CuFe2InSe4 (I-42m, No. 121)
functional: DFT-r2SCAN
formation energy: -0.4 eV/atom

AuAg (I41/amd)
functional: DFT (LDA)
formation energy: 0.0 eV/atom
experimental value: Ag0.5Au0.5 (alloy, Fm-3m): formation enthalpy -0.95 kcal/mol, or -0.0412 eV/atom (solid solution)

Zr6Co2C5N (Pmmm)
functional: DFT-PBEsol
formation energy: -0.9 eV/atom

Hg8Cd7PdO16 (P21/m, No. 11), NM calculation
functional: DFT-HSE06
formation energy: -0.6 eV/atom

MgB2O4 (Fdd2, No. 43)
functional: DFT-r2SCAN
formation energy: -2.5 eV/atom

Cu5Zn2Si (I4/mmm, No. 139)
functional: DFT-r2SCAN
formation energy: -0.1 eV/atom

Hf2FeIn (P4/mmm)
functional: SCAN
remark: doubtful: it includes the strain energy of another functional's geometry
formation energy: -0.2 eV/atom

Ta2WAl9 (Fmmm, No. 69)
functional: optB88-vdW
formation energy: -0.3 eV/atom

BaPdO3 (Pm-3m)
functional: vdW-DF-C09
formation energy: -1.7 eV/atom

cubic Laves phase Be2Cu
functional: DFT-HSE06
formation energy: -0.1 eV/atom

Cs4RbKSb2 (P-6m2)
functional: DFT (LDA)
formation energy: -0.6 eV/atom

Tl3SmBi2S6 (C2/m)
functional: r2SCAN+rVV10
formation energy: -0.9 eV/atom